Calculated properties

crystal	symmetry	theory	result
Mg₃ZnS₄	R3̄m	HISS+SOC	unit cell volume (hexagonal axes) 411.0 Å³; number of formula units Z 3; volume per atom 17.12 Å³
Ge₂BiGa₃Se₈	C222	PET-OMAD-S (machine-learned potential)	unit cell volume (Z = 2) 647.2 Å³
W2CSi	Pmm2	PET-MAD-S 1.6 (machine-learned potential)	unit cell volume 52.13 Å³; number of atoms in the cell 4; volume per atom 13.03 Å³
Ti₄AgAl₃	I4/mmm	DFT (r2SCAN)	unit cell volume (16 atoms) 258.8 Å³; volume per atom 16.17 Å³